Simulation summary

Within DFT-r2SCAN, Rb3CrO8 (I-42m) is found to have an elastic constant (C11) of 78.1 GPa, an elastic constant (C12) of 24.6 GPa, an elastic constant (C13) of 18.2 GPa, an elastic constant (C33) of 53.9 GPa, an elastic constant (C44) of 12.8 GPa and an elastic constant (C66) of 13.1 GPa.

Within DFT-r2SCAN, Cu5Pd6Sc (Cmmm) is found to have an elastic constant (C11) of 262 GPa, an elastic constant (C12) of 75.7 GPa, an elastic constant (C13) of 153 GPa, an elastic constant (C22) of 263 GPa, an elastic constant (C23) of 155 GPa and an elastic constant (C33) of 181 GPa.

Within DFT-r2SCAN, Sn6YCa (P4/mmm) is found to have an elastic constant (C11) of 77.9 GPa, an elastic constant (C12) of 46.0 GPa, an elastic constant (C13) of 45.0 GPa, an elastic constant (C33) of 74.5 GPa, an elastic constant (C44) of 29.2 GPa and an elastic constant (C66) of 32.3 GPa.

Within r2SCAN+U, PdCoTeO6 (P-31c) is found to have an elastic constant (C11) of 317 GPa, an elastic constant (C12) of 134 GPa, an elastic constant (C13) of 86.4 GPa, an elastic constant (C33) of 167 GPa, an elastic constant (C44) of 58.3 GPa and an elastic constant (C15) of -17.5 GPa.

AuCoNb (Cmcm) was studied in DFT-r2SCAN, where its elastic constant (C11) equals 203 GPa, its elastic constant (C12) equals 140 GPa, its elastic constant (C13) equals 158 GPa, its elastic constant (C22) equals 281 GPa, its elastic constant (C23) equals 144 GPa and its elastic constant (C33) equals 250 GPa.

AuBa8O2 (C2/m) was studied in r2SCAN+rVV10, where its elastic constant (C44) equals 6.7 GPa, its elastic constant (C55) equals 6.1 GPa, its elastic constant (C66) equals 5.7 GPa, its elastic constant (C15) equals -0.9 GPa, its elastic constant (C25) equals -0.7 GPa and its elastic constant (C35) equals 1.8 GPa.

Within DFT-r2SCAN, ZnMgO2 (Pmc21) is found to have an elastic constant (C44) of 46.7 GPa, an elastic constant (C55) of 46.5 GPa and an elastic constant (C66) of 45.1 GPa.

CaInP2O8 (C2/m) was studied in DFT-r2SCAN, where its elastic constant (C55) equals 45.5 GPa, its elastic constant (C66) equals 26.9 GPa, its elastic constant (C15) equals -15.4 GPa and its elastic constant (C25) equals -4.2 GPa.